| compound | symmetry | system | theory | remark | enthalpy of formation [eV per atom] |
|---|---|---|---|---|---|
| MgSiF₆ | R-3, #148 | - | r²SCAN | - | -3.6 |
| TiMgAg₂S₄ | I-4, #82 | - | r²SCAN | - | -1.0 |
| AgScTe₂ | P-3m1, #164 | - | PET-OMAD-S (machine-learned potential) | - | -0.8 |
| GaZn₇CdLiSe₂S₈ | P2₁, #4 | - | r²SCAN | - | -1.0 |
| Sn₂Ca₃GeF₁₈ | R32, #155 | - | r2SCAN+rVV10 | doubtful: it includes the strain energy of another functional's geometry | -3.4 |
| GeSbSe₄ | P-1, #2 | - | r2SCAN+rVV10 | - | -0.2 |
| Cu2Au2Bi | P4/mbm | - | r²SCAN | - | 0.1 |
| Zn₅Zr₃ | Amm2, #38 | - | r²SCAN | - | -0.2 |
| Nb₂HfSi₂C₅ | R3m, #160 | - | OFR2 | doubtful: it includes the strain energy of another functional's geometry | 0.0 |
| AlLi₂Ba | Cmcm, #63 | - | MACE-MPA-0 (machine-learned potential) | - | -0.1 |
| Co₆Nb₄SiGe | P-6m2, #187 | 2/2 superlattice | r²SCAN | - | -0.3 |
| Al₄CuRh | C2/m, #12 | - | r²SCAN | - | -0.4 |
| In₂B₂N₃As | P3m1, #156 | - | OFR2 | doubtful: it includes the strain energy of another functional's geometry | -0.1 |
| Pt₂B | Pnnm, #58 | - | HSE06 | - | -0.4 |
| AlGa₂Hf | I4/mmm, #139 | - | PBEsol | - | -0.4 |
| AuSr₂As | Fm-3m, #225 | - | vdW-DF3-opt1 | - | -1.0 |
| VNaRb₂Cl₆ | Fm-3m, #225 | - | r2SCAN+U+rVV10 | - | -2.0 |
| CrH₂P₃O₁₀ | P2₁/c, #14 | - | r2SCAN+U | - | -2.2 |
| ZnNi₆Nb | P4/mmm, #123 | - | r²SCAN | - | -0.2 |
| AlPtMgLa | Cmc2₁, #36 | - | r²SCAN | - | -0.9 |
| NiO₂ | C2/m, #12 | - | r²SCAN | - | -0.8 |
| V₇P₄ | C2/m, #12 | - | r²SCAN | - | -0.9 |
| Na3VOS3 | Cmc21 | - | r²SCAN | - | -1.6 |
| K₂GeH₂ | P2₁/m, #11 | - | r²SCAN | - | -0.2 |